Calculated properties

r2SCAN + spin-orbit coupling gives SnAl$_2$Ni$_9$ (space group P4/mmm) a magnetocrystalline anisotropy energy per unit volume of -0.069 MJ/m³, a magnetocrystalline anisotropy energy of -0.0074 meV per magnetic atom and a spin magnetization μ₀M of 0.18 T. r2SCAN + spin-orbit coupling gives Pt$_2$Ni$_3$Fe$_3$ (space group Pmmm) a magnetocrystalline anisotropy energy per unit volume of 2.70 MJ/m³, a magnetocrystalline anisotropy energy of 0.28 meV per magnetic atom, a magnetic anisotropy field H$_K$ of 4.7 T, a magnetic hardness parameter of 1.27, a BH_max limit of 418 kJ/m³ and a spin magnetization μ₀M of 1.45 T.